DFT results

compound; symmetry; functional; result
Cu₂ZnSnSe₂S₂; Pmn2₁, no. 31; r2SCAN; "volume of the unit cell 342.7 Å³; number of atoms in the cell 16"
BaSeO₄ (barium selenate); Cmcm, no. 63; r2SCAN; volume of the unit cell (Z = 4) 440.6 Å³